DFT results

Calculations on Sn2Ge5Si5 in P3m1, trigonal with PET-OMat-S (machine-learned potential) yield a volume of the conventional unit cell of 290.6 Å³, a number of atoms in the cell of 12 and a volume per atom of 24.22 Å³.

With r²SCAN, we obtain for Cd2P3Cl in C2/c a unit-cell volume (Z = 4) of 543.1 Å³ and a volume per atom of 22.63 Å³.

With PET-OMat-S (machine-learned potential), we obtain for Pd2CuAl3 in P4/mmm, tetragonal a cell volume V of 84.93 Å³, a number of formula units Z of 1 and a volume per atom of 14.15 Å³.

With r2SCAN+U, we obtain for Ni3Mn2TiO8 in Cm a volume of the unit cell of 278.3 Å³ and a number of atoms in the cell of 28.

With r²SCAN, we obtain for WIr5Ga4 in P4/mmm a volume of the conventional unit cell (10 atoms) of 140.6 Å³.

With r2SCAN+D3(BJ), we obtain for AsOF in Cc, monoclinic a volume of the conventional unit cell (12 atoms) of 194.5 Å³ and a volume per atom of 16.21 Å³.

Calculations on Pt3PdSi2 in Cm with GGA-PBEsol yield a cell volume of 182.4 Å³ and a number of formula units Z of 2.

Calculations on Ga2Al5P4As3 in R3m, rhombohedral with r²SCAN yield a conventional cell volume (hexagonal axes, 42 atoms) of 901.5 Å³ and a volume per atom of 21.46 Å³.

Calculations on Bi2O3 (bismuth trioxide) in P-421c, tetragonal with r²SCAN yield a volume of the conventional unit cell of 347.4 Å³ and a number of formula units Z of 4.

Calculations on Al6MoO12 in R-3, rhombohedral with GGA-PBEsol yield a conventional cell volume (hexagonal axes) of 516.4 Å³ and a number of atoms in the cell of 57.

Calculations on C17H18ClNO in P-1, triclinic with r2SCAN+rVV10 yield a volume of the conventional unit cell of 708.3 Å³ and a number of atoms in the cell of 76.

Calculations on HgCd2Te2Se in Cmc21, orthorhombic with r2SCAN+rVV10 yield a unit cell volume of 781.4 Å³ and a number of formula units Z of 4.

With GGA-PBE, we obtain for Co2Cu3Al3 in P-6m2, hexagonal a unit cell volume (8 atoms) of 105.6 Å³ and a volume per atom of 13.20 Å³.

Calculations on V (vanadium metal) in Fm-3m, cubic with GGA-PBEsol yield a unit cell volume of 53.58 Å³ and a number of atoms in the cell of 4.

With r²SCAN, we obtain for Tl-1201 (TlSr2CuO5) in P4/mmm, tetragonal a unit-cell volume of 122.1 Å³ and a number of atoms in the cell of 9.

Calculations on KBrF4 in P4/mmm with PBE0 yield a unit-cell volume (6 atoms) of 119.4 Å³.